Calculated properties

With r2SCAN meta-GGA, we obtain for ZnPt2Hf (space group I4/mmm, #139) a D(EF) with spin-orbit interaction of 0.06 per eV per atom and an E_coh (SOC) of 5.40 eV/atom.
With r2SCAN+rVV10, we obtain for Ca3Ag4Bi4 (space group Immm) a D(EF) with spin-orbit interaction of 0.18 per eV per atom.
Calculations on La2Pt4InSn (space group P-3m1) with r2SCAN meta-GGA yield a D(EF) with spin-orbit interaction of 0.52 per eV per atom.
Calculations on CuPt2ScLa (space group I-4m2, #119) with r2SCAN meta-GGA yield a D(EF) with spin-orbit interaction of 0.48 per eV per atom and an E_coh (SOC) of 5.36 eV/atom.
Calculations on La3CoPt (space group P21/c) with r2SCAN meta-GGA yield a D(EF) with spin-orbit interaction of 0.74 per eV per atom and an E_coh (SOC) of 4.74 eV/atom.
With r2SCAN meta-GGA, we obtain for Zn2Au2CaSr (space group P-3m1, #164) a D(EF) with spin-orbit interaction of 0.51 per eV per atom.
With r2SCAN meta-GGA, we obtain for Ga2Hf2Y (space group P4/mbm, #127) a D(EF) with spin-orbit interaction of 0.75 per eV per atom.
With r2SCAN meta-GGA, we obtain for Ir2B3 (space group C2/m, #12) a D(EF) with spin-orbit interaction of 0.28 per eV per atom and an E_coh (SOC) of 6.36 eV/atom.
Calculations on Al2IrTa (space group P4/mmm, #123) with r2SCAN meta-GGA yield a D(EF) with spin-orbit interaction of 0.23 per eV per atom and an E_coh (SOC) of 5.93 eV/atom.
With r2SCAN+rVV10, we obtain for Pd3V4Te16 (space group C2/m) a D(EF) with spin-orbit interaction of 0.38 per eV per atom.
With r2SCAN meta-GGA, we obtain for IrTa (space group Pmma, #51) a D(EF) with spin-orbit interaction of 0.74 per eV per atom and an E_coh (SOC) of 7.60 eV/atom.
With r2SCAN+rVV10, we obtain for Bi8Ni3La4 (space group P-4m2, #115) a D(EF) with spin-orbit interaction of 0.61 per eV per atom.